Calculated properties

1. Y$_2$RuPdAl$_4$ [Amm2]: DFT-r2SCAN orbital-resolved DOS at E$_F$ for Y 4d (eV⁻¹ per Y atom) 0.79, orbital-resolved DOS at E$_F$ for Ru 4d (eV⁻¹ per Ru atom) 0.66, orbital-resolved DOS at E$_F$ for Pd 4d (eV⁻¹ per Pd atom) 0.15, orbital-resolved DOS at E$_F$ for Al 3p (eV⁻¹ per Al atom) 0.45
2. TaMo$_4$Si$_3$ [C2/c], neutral Si vacancy (next to 8 Mo and 2 Si), supercell size: 32 atoms: r²SCAN+SOC average DOS within approximately ±0.4 eV of the Fermi level 0.593 states/eV per atom
3. NiC$_4$O$_4$·6H$_2$O [P2$_1$/c]: r²SCAN+U+rVV10 2p-projected electron count per O site in the occupied bands 4.9, occupied O 2p band center relative to the valence band maximum -3.76 eV
4. CsPrS$_2$ [R$\bar{3}$m], H at an interstitial site: r²SCAN+rVV10 with HSE06 band edges (remark: 4f levels left out) trap level E$_t$ − E$_v$ (+/-) 2.08 eV, trap depth E$_c$ − E$_t$ (+/-) 0.92 eV
5. NbFeSb half-Heusler: strained cells' levels (r²SCAN, without spin-orbit coupling) deformation potential constant for holes 1.4 eV
6. NaAlMo$_2$O$_8$ [C2/c]: DFT-r2SCAN (remark: without LO-TO splitting) highest optical phonon frequency at Γ 990 cm⁻¹
7. BaPtCu [P$\bar{6}$m2]: DFT-r2SCAN resistivity–mean free path product along the worst axis 56.1 ×10⁻¹⁶ Ω m²
8. NiPd$_3$Sb$_8$ [R$\bar{3}$]: DFT-r2SCAN electronic density of states at the Fermi level N(E$_F$) 0.30 per eV per atom
9. BaAuSF [Cmme], antisite Au on the Ba sublattice, growth conditions most conducive to defect formation: r²SCAN with HSE06 band edges (remark: further charges may be stable) formation energy E$_f$ of the defect with charge +1 for a Fermi level at the top of the valence band 3.03 eV, formation energy E$_f$ of the defect with charge -1 for a Fermi level at the top of the valence band 2.30 eV, formation energy E$_f$ of the defect with charge -2 for a Fermi level at the top of the valence band 4.32 eV, formation energy E$_f$ of the defect with charge -3 for a Fermi level at the top of the valence band 6.55 eV
10. Co$_2$PtNiAl$_2$ (110) surface [P4mm], t$_{film}$ = 5.9 Å: MACE-MPA-0 (machine-learned potential) surface energy γ 1.85 J/m²
11. Ba$_2$CaB$_6$O$_{12}$ [R$\bar{3}$c]: DFT-r2SCAN Frohlich constant for electrons 2.98, polaron binding energy E$_{pol}$ (electron) 158 meV, polaron mass for electrons 1.1 m_e, hole Fröhlich coupling constant 8.12, average LO phonon energy 51 meV
12. LaPdNiSb2 [P4/nmm], neutral Pd vacancy, 30-atom cell: r²SCAN+rVV10 average DOS within approximately ±0.4 eV of the Fermi level 0.427 states/eV per atom
13. GdSeI [Pmmn]: r²SCAN+rVV10 D$_{calc}$ 5.59 g/cc, formation energy with respect to competing phases 7 meV per atom, atomisation energy per atom 4.72 eV atom⁻¹
14. Zn$_3$MoN$_4$ (110) surface [Pmn2$_1$], terminated by Zn over N and Zn: DFT-r2SCAN outward shift δz of outer Zn atoms with respect to mid-slab -0.29 Å
15. Sc2RuAuC [P4/mmm]: DFT-r2SCAN electronic density of states at the Fermi level N(E$_F$) 0.58 per eV per atom
16. Sc7Co2Se2 [Imm2], (010) surface, 6.9 Å film: DFT-PBEsol average DOS within approximately ±0.2 eV of the Fermi level 1.220 states/eV per atom